DFT results

potassium tetrafluoroaurate in I4/mcm by r²SCAN → unit cell volume (Z = 4) 409.0 Å³
Cu5Si in P-62m by r²SCAN → unit-cell volume (6 atoms) 69.12 Å³
lutetium aluminum technetium oxide (Lu₁₇Al₆TcO₃₆) in P1 by PBE0 → conventional cell volume (Z = 1) 739.8 Å³
Rb3Au3Sb2 in R-3m by LDA → unit cell volume (hexagonal axes, 24 atoms) 703.9 Å³